First-principles data

According to DFT (r2SCAN), BaCo2Ga9 in P6/mmm has a CIELAB lightness of 83, an a* of 0.00, a CIELAB b* (+ yellow, − blue) of 4 and a CIELAB chroma C* of 4.
According to r²SCAN+U, the lanthanum iron iridium oxide LaFeIrO6 in No. 149 has an incompressibility of 139 GPa.
According to r²SCAN+SOC, holes in the valence band of barium azide (Ba(N3)2) in No. 11 (remark: The holes are so heavy that they may hop rather than move in bands, which the calculation assumes) has a thermoelectric power (TEP) at 600 K with doping of 1e+18 per cubic centimetre of 794 μV/K, a thermoelectric power (TEP) at 600 K with doping of 1e+19 per cubic centimetre of 596 μV/K, a thermoelectric power (TEP) at 600 K with doping of 1e+20 per cubic centimetre of 399 μV/K and a thermoelectric power (TEP) at 600 K with doping of 1e+21 per cubic centimetre of 212 μV/K.
At the DFT (r2SCAN) level, the tantalum niobium boride Ta2NbB4 in No. 71 shows an average QTAIM atomic volume of Ta of 12.8 Å^3, an average QTAIM atomic volume of Nb of 11.3 Å^3 and an average QTAIM atomic volume of B of 8.9 Å^3.
At the DFT (r2SCAN) level, the magnesium rhodium germanide Mg3Rh3Ge in No. 166 shows a CIELAB lightness of 81, an a* of -3, a CIELAB b* (+ yellow, − blue) of 2 and a CIELAB chroma C* of 4.
At the DFT (r2SCAN) level, β-PtO2 in Pnnm (-3% uniaxial strain along [001]) shows a wavenumber of the lowest-lying optical phonon at the Brillouin zone centre (negative if imaginary) of 176.7 cm-1.
At the DFT (r2SCAN) level, Li2Ni12P7 in P-6 shows a shortest Ni–P distance of 2.15 Å and a shortest Li–P distance of 2.72 Å.
According to DFT (r2SCAN), intermetallic YPdAl in No. 11 has a V/N of 19.9 Å³/atom.
At the r²SCAN+U level, the calcium tantalum tungsten oxide CaTaWO6 in No. 102 (at 600 K) shows a cubic anharmonic force as a percentage of the harmonic force at classical thermal displacements of 20, a percentage contribution of four-phonon processes to the scattering of heat-carrying phonons of 13 and a percentage contribution of tunneling to thermal conductivity of 21.
According to r²SCAN+rVV10, the rubidium lead plutonium selenide Rb2PbPuSe4 in No. 10 has a CBM effective mass of 8.30 m₀.
According to r²SCAN with HSE06 band edges, an interstitial manganese atom in ferroelectric orthorhombic hafnia (remark: further charges may be stable) has a zero-phonon transition energy for hole capture by the q = +1 defect of 3.53 eV, a reorganization energy for hole capture by the q = +1 defect of 1.48 eV, a mean energy of the phonons coupled to hole capture by a centre of charge +1 of 46 meV, a lower-bound estimate of the Huang–Rhys parameter S for hole trapping in charge state +1 of 32.0, a classical hole capture barrier from the configuration coordinate diagram (initial charge +1) of 0.70 eV and a luminescence band maximum for radiative capture of a hole by the defect with charge +1 of 2.04 eV.
At the DFT (r2SCAN) level, the titanium aluminum nitride TiAlN2 in No. 123 shows an incompressibility of 279 GPa.
According to r²SCAN+rVV10 with HSE06 band edges, a strontium vacancy in barium strontium arsenide Ba2SrAs4 in No. 43 (in the growth that favours it most) (remark: further charges may be stable) has a defect formation energy of the -2 charge state for E_F at the valence band edge of 3.17 eV.
At the rMS-RPBEl level, Al4P3Sb in No. 156 shows a V/N of 23.0 Å³/atom.
At the DFT-PBEsol level, intermetallic FePt2Ga in No. 139 shows a magnetic moment per atom of 0.82 μB/atom.
According to DFT (r2SCAN), the magnesium iridium palladium germanide Mg4IrPdGe2 in No. 187 has a maximum ρλ over the transport axes of 832 ×10⁻¹⁶ Ω m².
At the r²SCAN with HSE06 band edges level, the a-Al2O3–Hf3Mn interface (remark: a learned potential made the glass; doubtful) shows a hole injection barrier of 4.612 eV.
At the r²SCAN with HSE06 band edges level, a carbon-for-nitrogen substitution in SnMg2GeN4 in No. 31 (site 4b at 0.23 0.82 0.11) (remark: further charges may be stable) shows a zero-phonon transition energy for hole capture by the q = -1 defect of 1.85 eV, a reorganization energy for hole capture by the q = -1 defect of 0.51 eV, a mean energy of the phonons coupled to hole capture by a centre of charge -1 of 58 meV, a lower-bound estimate of the Huang–Rhys parameter S for hole trapping in charge state -1 of 8.8, a classical hole capture barrier from the configuration coordinate diagram (initial charge -1) of 0.89 eV and a luminescence band maximum for radiative capture of a hole by the defect with charge -1 of 1.34 eV.
According to DFT (r2SCAN), Cd4Hg3Te6I2 in No. 8 has a V/N of 36.8 Å³/atom.
At the hybrid DFT (HSE06) level, the zinc iron tin oxide ZnFeSnO4 in No. 74 shows a maximum absolute local magnetic moment on Fe (atomic-sphere integration) of 3.47 Bohr magnetons.
At the MS-B86bl level, In3Al2GaP6 in C2/m shows a formation energy per atom of -0.06 eV per atom.
According to DFT (r2SCAN), the (100) Ta4CN surface in No. 12 has a work function φ of 4.94 eV.
At the DFT (r2SCAN) level, intermetallic ZrIrZn2 in No. 59 shows a CIELAB lightness of 78, an a* of -2, a CIELAB b* (+ yellow, − blue) of 0.00 and a CIELAB chroma C* of 2.
At the DFT-PBEsol level, Hf3Zr7TlC9Sb in P3m1 shows a V/N of 14.2 Å³/atom.
According to DFT (r2SCAN), KCa2Si3O9H in No. 2 has an incompressibility of 92 GPa.
According to DFT (r2SCAN), Ba3SrRh2O9 in P-3m1 (at 1.5 GPa) has a magnetic moment per atom of 0.27 μB/atom.
At the hybrid DFT (HSE06) level, a complex of a tin-for-silicon substitution and a gallium-for-silicon substitution in alpha-quartz silica in No. 154 (remark: the host may rearrange around Ga_Si–Sn_Si(+1)) shows a binding energy of the complex for E_F at the VBM (positive = bound) of 0.17 eV.
According to hybrid DFT (HSE06), the rubidium sodium plutonium iodide RbNa2PuI6 in No. 146 has a calculated E_gap of 2.88 eV.
At the DFT (r2SCAN) level, V3NbC2As2 in No. 156 shows an interband part of Im ε(ω) at a photon energy of 0.5 eV of 39, an interband part of Im ε(ω) at a photon energy of 0.75 eV of 48, an interband part of Im ε(ω) at a photon energy of 1 eV of 49, an interband part of Im ε(ω) at a photon energy of 1.25 eV of 35, an interband part of Im ε(ω) at a photon energy of 1.5 eV of 30 and an interband part of Im ε(ω) at a photon energy of 2 eV of 21.
At the DFT (r2SCAN) level, intermetallic TiAl2 in No. 141 (at 600 K) shows a frequency ω at which the normalized cumulative κ_L reaches 50% of 168 cm-1 and a frequency ω at which the normalized cumulative κ_L reaches 90% of 275 cm-1.
At the DFT (r2SCAN) level, Cu2SiSe2S in Cmc21 shows a √⟨u²⟩ per Cartesian component for Cu at 0 K of 0.053 Å, a √⟨u²⟩ per Cartesian component for Si at 0 K of 0.049 Å, a √⟨u²⟩ per Cartesian component for Se at 0 K of 0.042 Å and a √⟨u²⟩ per Cartesian component for S at 0 K of 0.049 Å.
According to r²SCAN+rVV10, ZnSb (010) (Pbca) on a Cu2O (110) (Pn-3m) substrate has a shortest interfacial contact distance of 1.99 Å.